First-principles data

DFT (r2SCAN) predicts that Cu3Sn (space group I4/mmm, tetragonal) has a minimum Cu–Cu interatomic distance of 2.70 Å and a shortest Cu–Sn distance of 2.70 Å.

r2SCAN+rVV10 with HSE06 band edges gives MoTeS on WTeSe (remark: this method failed a lab check: barrier for holes) a hole barrier from WTeSe into MoTeS of 0.769 eV.

r2SCAN+rVV10 gives CaAl2(NH2)8 (space group Pc) a shortest N–H distance of 1.01 Å, a shortest Al–N distance of 1.85 Å and a shortest Ca–N distance of 2.52 Å.

QSGW with the vertex gives Na2ZnSnO4 (space group P2/m, monoclinic) a QP energy gap at the vertex-corrected QSGW level of 5.01 eV and a smallest direct gap in vertex-corrected quasiparticle self-consistent GW of 5.04 eV.